First-principles data

DFT-r2SCAN predicts that B19 WIr (space group Pmma) (+0.75% biaxial strain in the (100) plane) has a longest distance from Ir to its first shell of neighbours of 2.826 Å and a strain normal to the (100) plane of -0.471 %.